Crystal	Symmetry	Case	Method	Remark	Bulk modulus [GPa]
CrGeZr	Pnma	-	r2SCAN meta-GGA	-	122
Mg4NiRh3	R-3m	-	r2SCAN meta-GGA	-	121
Ruddlesden-Popper Cd2Cl7Rb3	-	-	SevenNet-0 (machine-learned potential)	-	22
NiPt	I4/mmm	-	r2SCAN meta-GGA	-	237
Ge2O6Ti	C2/c	-	r2SCAN meta-GGA	-	96
SrAuBi	P-6m2	-	r2SCAN meta-GGA	-	47
Cs2Na10Pt13Cu10	C2/m	-	r2SCAN meta-GGA	-	33
PrOsPO	P4/nmm	-	r2SCAN meta-GGA	-	124
FeRh4Sn2Zn	P4/mmm	-	MACE-MPA-0 (machine-learned potential)	not the ground state	170
B8FeMn	P2/m	-	DFT (PBEsol)	-	290
CdCoMg2Zn2	C2/m	-	DFT (PBEsol)	-	85
PdPt2Sb2	R-3m	-	r2SCAN meta-GGA	-	136
Ca3Al3N5	P-1	-	r2SCAN meta-GGA	-	123
CaIn2I4	C2/m	-	DFT (PBEsol)	-	12
Rb5LiNiSi2O8	C2/c	-	r2SCAN+U	-	38
Au4In3La	R-3m	-	r2SCAN meta-GGA	-	75
In2Pd3Se2	R-3m	-	r2SCAN meta-GGA	-	75
CoGe4	I4/mmm	-	r2SCAN meta-GGA	-	101
ordered Cd0.5Zn0.5O	P-4m2	-	PET-OMAD-S (machine-learned potential)	-	122
HfVFeNi	P4mm	-	PET-OMat-S (machine-learned potential)	-	169
GeSi19C20	P3m1	-	r2SCAN+rVV10	-	228
GaIn2Pt9	P4/mmm	-	r2SCAN meta-GGA	-	226
BaMg3O4	Pm-3m	-	rigid-ion Morse (force field)	-	92
FeMnPd2	I4/mmm	lattice parameters set to TiFePd2 values	SevenNet-l3i5 (machine-learned potential)	-	117
Bi3BrLa5	P63/mcm	-	r2SCAN+rVV10	-	58
O8Ta2Zn3	C2/c	-	r2SCAN meta-GGA	-	133
SnTaPt2Se8	P2/m	-	rVV10	-	39
AsGeTi	P4/nmm	-	r2SCAN meta-GGA	-	122
AgAu2Zn	P4/mmm	-	r2SCAN meta-GGA	-	129
NiO15V9	P-1	-	r2SCAN+U	-	225
Cu2InSSe2	Cc	-	r2SCAN meta-GGA	-	70
AsHfPt5	P4/mmm	-	r2SCAN meta-GGA	-	205